Simulation summary

According to DFT-r2SCAN, NdMoBO6 in No. 14 has a volume of the conventional unit cell of 449.3 Å³ and a number of atoms in the cell of 36.
At the DFT (LDA) level, TiIrCo2 intermetallic in No. 123 shows a cell volume (4 atoms) of 47.32 Å³.
At the HISS level, ScZrRuCo in P4mm shows a cell volume V of 64.45 Å³, a number of atoms in the cell of 4 and a volume per atom of 16.11 Å³.
According to r²SCAN+rVV10, V5F12 in P2 has a cell volume (Z = 1) of 201.3 Å³.
According to DFT-PBEsol, SrLaAuS3 in Cmcm has a conventional cell volume of 567.6 Å³ and a number of formula units Z of 4.
At the revPBE level, ZrSi2N4 in No. 6 shows a unit cell volume (Z = 2) of 176.6 Å³.
According to MACE-MPA-0 (machine-learned potential), In5PBi2Sb2 in R3m has a cell volume (hexagonal axes, Z = 3) of 1057 Å³ and a volume per atom of 35.22 Å³.
According to PBE+D3(BJ), Bi2Sb2SSe5 in Pm has a volume of the unit cell (10 atoms) of 268.1 Å³.